{"compound": "Ba6BiB3S12", "space_group": "P21/c", "method": "vdW-DF2", "unit cell volume (Z = 4) [Å³]": 2459, "volume per atom [Å³]": 27.94}
{"compound": "AlGaN2", "space_group": "P3m1", "method": "SevenNet-0 (machine-learned potential)", "volume of the conventional unit cell (4 atoms) [Å³]": 44.65}
{"compound": "InTl2ScCl6", "space_group": "R3", "method": "DFT-PBEsol", "cell volume V (hexagonal axes) [Å³]": 915.0, "number of atoms in the cell": 30}
{"compound": "Sn2InAg9", "space_group": "P-6m2", "method": "PET-OMat-S (machine-learned potential)", "unit cell volume (12 atoms) [Å³]": 237.8}
{"compound": "Mg2SSe", "space_group": "P-4m2", "method": "DFT-PBEsol", "volume of the conventional unit cell [Å³]": 97.11, "number of formula units Z": 1}
{"compound": "AlIrHfBa", "space_group": "F-43m", "method": "DFT-PBEsol", "cell volume V (16 atoms) [Å³]": 321.1, "volume per atom [Å³]": 20.07}
{"compound": "Ti4N2PSe", "space_group": "P-6m2", "method": "DFT-PBEsol", "cell volume (Z = 1) [Å³]": 98.03}
{"compound": "U2CN2", "space_group": "P-3m1", "method": "DFT-r2SCAN", "conventional cell volume [Å³]": 69.55, "number of atoms in the cell": 5}